Within r2SCAN+rVV10, ScTe4 (P4/mcc, #124) is found to have an energy above the convex hull of 67 meV per atom, an atomization energy per atom of 3.50 eV per atom, an electronic density of states at the Fermi level N(E_F) of 0.36 per eV per atom, a bare electronic specific heat coefficient γ of 4.20 mJ/(mol K²), a D_calc of 5.91 g/cm^3 and a ΔH_f (incl. SOC) of -0.652 eV per atom.

GeLa3P (Pmmn, #59) was studied in r2SCAN+rVV10, where its energy above the convex hull equals 65 meV per atom, its atomization energy per atom equals 5.19 eV per atom, its electronic density of states at the Fermi level N(E_F) equals 0.60 per eV per atom, its bare electronic specific heat coefficient γ equals 7.05 mJ/(mol K²) and its D_calc equals 5.87 g/cm^3.

ordered Pd3In0.5Ga0.5 (P4/mmm, #123) was studied in r2SCAN, where its energy above the convex hull equals 48 meV per atom, its atomization energy per atom equals 4.19 eV per atom, its electronic density of states at the Fermi level N(E_F) equals 0.80 per eV per atom, its bare electronic specific heat coefficient γ equals 7.56 mJ/(mol K²) and its D_calc equals 11.14 g/cm^3.

Ge4Ir3La2Nb (P-4m2, #115) was studied in r2SCAN, where its energy above the convex hull equals 93 meV per atom, its atomization energy per atom equals 5.89 eV per atom, its electronic density of states at the Fermi level N(E_F) equals 0.65 per eV per atom, its bare electronic specific heat coefficient γ equals 15.3 mJ/(mol K²), its D_calc equals 10.62 g/cm^3 and its ΔH_f (incl. SOC) equals -0.768 eV per atom.

Within r2SCAN, Pd5PtSr8 (I-4, #82) is found to have an energy above the convex hull of 48 meV per atom, an atomization energy per atom of 3.45 eV per atom, an electronic density of states at the Fermi level N(E_F) of 0.38 per eV per atom, a bare electronic specific heat coefficient γ of 12.5 mJ/(mol K²), a D_calc of 5.82 g/cm^3 and a ΔH_f (incl. SOC) of -0.541 eV per atom.

GaYZn2 (Amm2, #38) was studied in r2SCAN, where its energy above the convex hull equals 53 meV per atom, its atomization energy per atom equals 2.97 eV per atom, its electronic density of states at the Fermi level N(E_F) equals 0.31 per eV per atom, its bare electronic specific heat coefficient γ equals 2.92 mJ/(mol K²) and its D_calc equals 6.61 g/cm^3.

Within r2SCAN, Ni6AlB2 (Immm) is found to have an energy above the convex hull of 68 meV per atom, an atomization energy per atom of 5.21 eV per atom, an electronic density of states at the Fermi level N(E_F) of 0.41 per eV per atom, a bare electronic specific heat coefficient γ of 8.73 mJ/(mol K²) and a D_calc of 7.75 g/cm^3.

Ca3Pt4Y3 (Amm2, #38) was studied in r2SCAN, where its energy above the convex hull equals 54 meV per atom, its atomization energy per atom equals 5.15 eV per atom, its electronic density of states at the Fermi level N(E_F) equals 0.64 per eV per atom, its bare electronic specific heat coefficient γ equals 15.1 mJ/(mol K²), its D_calc equals 8.08 g/cm^3 and its ΔH_f (incl. SOC) equals -0.987 eV per atom.